{"compound": "Tl3CeNp3S8", "space_group": "R-3m", "method": "r2SCAN+rVV10", "magnetisation [T]": 0.33, "spin polarisation at Fermi level [%]": 100}
{"compound": "amorphous Ge20Sb12Se68", "method": "r2SCAN+rVV10", "remark": "a learned potential made the glass; this method failed its lab check; its conductivities tend to be low", "Allen-Feldman thermal conductivity (600 K) [W/(m K)]": 0.142}
{"compound": "tetragonal TaAs(103)/rhombohedral CdCN2(01-12) contact, fit 2", "method": "r2SCAN+rVV10 with HSE06 band edges", "remark": "this method failed a lab check: a barrier's change between two metals on one substrate", "electron barrier [eV]": 2.22, "hole barrier [eV]": 1.37}
{"compound": "amorphous Ge17Sb18Te65", "method": "r2SCAN with HSE06's shift", "remark": "a learned potential made the glass", "refractive index at 1550 nm": 4.844}
{"compound": "InPO4", "space_group": "Pnma", "method": "r²SCAN", "mean on site force constant (In) [N/m]": 268, "mean on site force constant (P) [N/m]": 1002, "mean on site force constant (O) [N/m]": 349}
{"compound": "MnFeGaO4", "space_group": "Imma", "method": "r2SCAN+U", "gap slope with pressure [meV/GPa]": -13.7, "computed gap slope with log volume [eV]": 2.45, "computed least direct gap slope with log volume [eV]": 2.45, "log moment slope with log volume": 0.17, "hydrostatic bulk modulus [GPa]": 179}
{"compound": "MgFeP4O12", "space_group": "C2/c", "method": "r2SCAN+U", "mean Bader basin volume (Mg) [Å³]": 4.7, "mean Bader basin volume (Fe) [Å³]": 9.4, "mean Bader basin volume (P) [Å³]": 2.8, "mean Bader basin volume (O) [Å³]": 15.8}
{"compound": "LaAu2GaAl4", "space_group": "P4/nmm", "method": "r²SCAN", "field gradient Vzz (La) [×10²¹ V/m²]": 11.5, "field gradient's asymmetry (La)": 0.00, "quadrupole coupling size (La) [MHz]": 57.1, "highest NQR line (La) [MHz]": 12.2, "field gradient Vzz (Ga) [×10²¹ V/m²]": -2.35, "field gradient's asymmetry (Ga)": 0.00}
{"compound": "Ni3ZnSi5", "space_group": "C2/c", "method": "r²SCAN", "volume [Å³/atom]": 13.1}
{"compound": "ordered RuGa0.5Al0.5", "space_group": "P4/mmm", "method": "MACE-MPA-0 (machine-learned potential)", "remark": "without LO-TO splitting", "highest zone-center phonon frequency [cm-1]": 294}
{"compound": "YNi2B2C", "space_group": "I4/mmm", "system": "biaxial ε_∥ = -2.4%, (100) plane", "method": "HSE06", "computed band gap [eV]": 0.00, "expt.": "unstrained YNi2B2C (I4/mmm): band gap = 0 eV (a metal, no gap)"}
{"compound": "HfZrMoSe6", "space_group": "R3", "method": "rev-vdW-DF2", "volume [Å³/atom]": 23.1}
{"compound": "SrMg2Ir(010)", "space_group": "Cmcm", "system": "Sr termination above 2 Mg", "method": "r²SCAN", "outer atoms move out from slab middle (Sr) [Å]": -0.07}
{"compound": "CaNp2Cl8", "space_group": "C2/m", "method": "HSE06", "computed band gap [eV]": 3.49}
{"compound": "Cs2RuBr5Cl", "space_group": "I4mm", "method": "r2SCAN+rVV10", "electrons per atom (filled shells, Cs 5p)": 6.0, "band centre from the valence band top (filled shells, Cs 5p) [eV]": -7.17, "electrons per atom (filled shells, Ru 4d)": 6.4, "band centre from the valence band top (filled shells, Ru 4d) [eV]": -3.28, "electrons per atom (filled shells, Br 4p)": 5.4, "band centre from the valence band top (filled shells, Br 4p) [eV]": -2.20}
{"compound": "CaIn2PbI3Br3", "space_group": "P1", "method": "GGA-PBEsol", "static dielectric constant": 15.2}